crystal & symmetry & system & theory & remark & result \\
\hline
Cd2Hg8Se3STe6 & Pm & - & PET-MAD-S 1.6 (machine-learned potential) & - & volume 33 Å³ per atom \\
ZnGaAlSe$_4$ & I$\bar{4}$ & - & DFT-r2SCAN & - & m$_e$* 0.20 mₑ \\
GdGa$_2$(11$\bar{2}$0) surface & P6/mmm & film thickness 6.3 Å & DFT-r2SCAN & - & net magnetic moment μ 2.5 μB per atom \\
Sc$_2$GeSe$_4$ & Fd$\bar{3}$m & - & r2SCAN+SOC & The undoped crystal's own electrons and holes change the coefficient by 10 μV/K or more up to 10¹⁸ per cm³ at 600 K and up to 10¹⁹ at 900 K, and the second set's often at heavier doping and lower temperature too. Those values hang on the gap, and on giving electrons and holes the same relaxation time. r2SCAN usually makes a gap too narrow. HSE06 gives these bands a gap of 1.19 eV & intrinsic carrier concentration at 600 K 1.1e+17 cm^-3; intrinsic carrier concentration at 900 K 3.2e+18 cm^-3 \\
Zr$_3$TlIn$_2$ & P4/mmm & - & DFT-r2SCAN & - & heat of formation -0.3 eV per atom \\
ordered Hf$_{0.5}$Zr$_{0.5}$Se$_{0.5}$S$_{2.5}$ & Pm & - & DFT-r2SCAN & - & net magnetic moment μ 0.0 μB per atom \\
Ba$_2$Ir$_2$GaSn$_3$ & Cm & - & DFT-r2SCAN & - & Drude plasma energy ħΩ_p 3.31 eV; Fermi velocity v$_F$ (rms) 4.38 ×10⁵ m/s; interconnect figure of merit ρλ 21.3 ×10⁻¹⁶ Ω m²; lowest plasma frequency ω$_p$ 2.22 eV; ħω_p (max) 4.30 eV; ρλ product along the best axis 13.1 ×10⁻¹⁶ Ω m² \\
NaMg2MnBr8 & P2/m & - & r2SCAN+U+rVV10 & - & DOS effective mass m$_d$* of the conduction band 12 mₑ; 300 K effective density of conduction-band states N$_C$ 1.1e+21 cm^-3; energy separation to the next conduction band of the same spin 2.78 eV; effective mass of a hole (m*$_h$) 2.0 mₑ; density of states effective mass of holes 2.2 mₑ; effective DOS N$_v$ (T = 300 K) 8e+19 cm^-3 \\
KCaBr$_3$ & Pnma & - & r2SCAN+rVV10 & - & single-crystal elastic constant C11 44.9 GPa; single-crystal elastic constant C12 13.6 GPa; single-crystal elastic constant C13 19.5 GPa; single-crystal elastic constant C22 41.4 GPa; single-crystal elastic constant C23 12.4 GPa; single-crystal elastic constant C33 26.0 GPa \\
ordered Mg$_{0.5}$Cd$_{0.5}$O & Pmmn & - & PET-MAD-S 1.6 (machine-learned potential) & - & VRH shear modulus G 76.01 GPa; VRH Young's modulus 194.8 GPa; energy relative to the R$\bar{3}$m phase 10.07 meV/atom; Poisson's ratio (Voigt–Reuss–Hill average) 0.281; isotropic aggregate V$_P$ 6.332 km s⁻¹; polycrystalline transverse sound velocity 3.494 km s⁻¹ \\
C$_{16}$H$_{16}$N$_2$O$_{10}$Zn & P1 & valence-band holes & r2SCAN+SOC & The holes are so heavy that they may hop rather than move in bands, which the calculation assumes & absolute Seebeck coefficient S(T = 600 K) at doping level N = 1e+18 cm⁻³ 801 uV/K; absolute Seebeck coefficient S(T = 600 K) at doping level N = 1e+19 cm⁻³ 603 uV/K; absolute Seebeck coefficient S(T = 600 K) at doping level N = 1e+20 cm⁻³ 404 uV/K; absolute Seebeck coefficient S(T = 600 K) at doping level N = 1e+21 cm⁻³ 206 uV/K \\
Sc2Rh5AgB2 & P4/mbm & - & DFT-r2SCAN & - & number of 3d electrons per scandium atom in filled states 1.7; occupied Sc 3d band centre relative to E$_F$ -2.71 eV; number of 4d electrons per rhodium atom in filled states 8.3; occupied Rh 4d band centre relative to E$_F$ -2.88 eV; number of 4d electrons per silver atom in filled states 9.7; occupied Ag 4d band centre relative to E$_F$ -4.70 eV \\